First-principles data

Li2Cu2ZrS4 (C2/m) / r2SCAN with spin–orbit coupling / magnitude of the valence-band spin splitting 0.00 meV / k-linear spin-splitting coefficient of the valence band 0.00 eV Å / conduction band spin-splitting energy 0.00 meV / CB spin-splitting coefficient α 0.00 eV Å
TiMnH (Pmma), double counting: fixed, bands: r2scan, kelvin: 600 / r2SCAN+DMFT at 600 K with a fixed double counting, paramagnetic / DMFT spectral gap in the paramagnetic state 0.0 eV / largest PM-state long-lived site magnetic moment along one axis calculated with DMFT 1.68 Bohr magnetons / largest DMFT instantaneous on-site magnetic moment (z component) 2.47 Bohr magnetons
Sn3BiAs4 (Cmmm), (201) surface, ending in Sn3BiAs4 over Sn3BiAs4 / r2SCAN+rVV10 / γ$_{surf}$ 0.5 J/m²
Fe$_2$NiPt$_6$ (Fmmm) / DFT-r2SCAN / ρλ product along the least favorable axis 13.6 ×10⁻¹⁶ Ω m² / current spin polarization 55 %
Ba$_2$YGaO$_5$ (P2$_1$/c) / DFT-r2SCAN / cell volume per atom 17 Å³ per atom
TiTaC$_2$ (R$\bar{3}$m) / DFT-r2SCAN / heat of formation -0.9 eV/atom
NdMoO$_4$Br (P$\bar{1}$), antisite Br on the O sublattice, site 2i at 0.19 0.43 0.7 / r2SCAN with HSE06 band edges (remark: further charges may be stable; 4f levels left out) / charge-state transition level (0/+1) referenced to the VBM 1.65 eV / charge-state transition level (0/+1) under the CBM 1.41 eV
Sc$_5$GeTe$_5$ (C2/m) / r2SCAN+rVV10 / interband part of Im ε(ω) at a photon energy of 3 eV 10 / interband part of Im ε(ω) at a photon energy of 5 eV 7.3
Sc$_3$BiPO (P2$_1$/m) / DFT-r2SCAN / cell volume per atom 21 Å³ per atom
CaRhAs$_2$ (I4/mmm) / DFT-r2SCAN / ε$_1$ at 633 nm -2.2 / imaginary dielectric function ε$_2$(633 nm) 11
Sc2Ru5GaSi2 (P4/mbm), dilute Mg solute / DFT-r2SCAN (remark: it replaces Sc) / solution energy referenced to the solute chemical potential at saturation 0.29 eV / volume difference relative to the pure host -1.6 Å³ per solute atom
BaRhAuSb$_2$ (P4/nmm) / r2SCAN+rVV10 / ε$_1$ at 633 nm -1.5 / imaginary dielectric function ε$_2$(633 nm) 11